1. TaNi<sub>5</sub> (Cmmm): DFT-PBEsol enthalpy of formation -0.3 eV/atom
2. Na<sub>2</sub>CuMgF<sub>6</sub> (P2<sub>1</sub>/c): DFT (r2SCAN) enthalpy of formation -2.9 eV/atom
3. CrFe5Co6 (Immm): DFT (r2SCAN) enthalpy of formation -0.1 eV/atom
4. CoPt<sub>4</sub>Fe<sub>3</sub> (I4/mmm): MACE-MPA-0 (machine-learned potential) (remark: not the ground state) enthalpy of formation -0.2 eV/atom
5. PbSn4Se5 (C2/m): GAM enthalpy of formation -0.3 eV/atom
6. HfTa<sub>5</sub>Si<sub>4</sub> (P4/m): DFT-PBEsol enthalpy of formation -0.7 eV/atom
7. Y<sub>3</sub>AuO<sub>6</sub> (P-1): DFT (r2SCAN) enthalpy of formation -3.0 eV/atom
8. ErIrGe (Pnma): DFT (r2SCAN) enthalpy of formation -1.1 eV/atom